{"formula": "amorphous Si47Hf32Y21 oxide", "xc": "r2SCAN+rVV10", "remark": "a learned potential made the glass", "ε∞": 3.23, "static dielectric constant": 11.3}
{"formula": "non-crystalline Ge0.46Te0.54O2", "xc": "r2SCAN+rVV10", "remark": "a learned potential made the glass", "ε∞": 3.81, "static dielectric constant": 13.7}
{"formula": "non-crystalline ZnO/Ga2O3-doped SnO2 (14.1 mol% ZnO and 8.7 mol% Ga2O3)", "xc": "r2SCAN+rVV10", "remark": "a learned potential made the glass", "ε∞": 4.18, "static dielectric constant": 15.9}
{"formula": "non-crystalline SiO2-K2O-P2O5 (19.3 mol% K2O and 14 mol% P2O5, balance SiO2)", "xc": "r2SCAN+rVV10", "remark": "a learned potential made the glass", "ε∞": 2.21, "static dielectric constant": 5.56}
{"formula": "non-crystalline SnO2-In2O3-Al2O3-Ga2O3 (20 mol% In2O3, 17.9 mol% Al2O3 and 5 mol% Ga2O3, balance SnO2)", "xc": "r2SCAN+rVV10", "remark": "a learned potential made the glass", "ε∞": 3.93, "static dielectric constant": 12.9}
{"formula": "non-crystalline TiO2-Nb2O5-SiO2 (24.2 mol% Nb2O5 and 12.4 mol% SiO2, balance TiO2)", "xc": "r2SCAN+rVV10", "remark": "a learned potential made the glass", "ε∞": 4.70, "static dielectric constant": 23.6}
{"formula": "non-crystalline Se63Si23Ge14", "xc": "r2SCAN+rVV10", "remark": "a learned potential made the glass", "ε∞": 5.39, "static dielectric constant": 8.04}
{"formula": "non-crystalline In0.61Zn0.3Sn0.09O1.395", "xc": "r2SCAN+rVV10", "remark": "a learned potential made the glass", "ε∞": 4.53, "static dielectric constant": 16.2}